Simulation summary

Ca2SrBa [Cm, monoclinic] by DFT (r2SCAN) -> average volume per atom 52 Å³/atom
NbPtCu [P-6m2] by DFT (r2SCAN) -> average volume per atom 15 Å³/atom